First-principles data

Pt3Pd3Fe2 in Pmmm, no. 47 | PBE | magnetic moment per formula unit: 0.00 μB
NiMg3O4 in Cmmm, no. 65 | HSE06 (remark: other calculations of this phase find no net moment) | magnetic moment: 2.0 μB/formula unit
Ta2MgN4 in Cmcm, no. 63 | HSE06 | total magnetic moment per formula unit: 0.00 μB
AlK3H6 in P2_1/c, no. 14 | PBE | net moment: 0.00 μB/formula unit